Calculated properties

Task: estimate the HSE06 hybrid DFT result for the (Al_{Zr} + Si_{Zr}) complex in monoclinic ZrO2 (remark: the host may rearrange around Al_Zr–Si_Zr(+2); the host may rearrange around Al_Zr(+1)).
Answer: binding energy (positive if they attract) (Fermi level at the host's own trapped hole's level) 0.75 eV

Q: What does r2SCAN meta-GGA give for the (F_{O} + Zr_{Hf}) complex in baddeleyite-type HfO2?
A: The binding energy (positive if they attract) (F_O(+1) + Zr_Hf(0) → F_O–Zr_Hf(+1)) is 0.02 eV.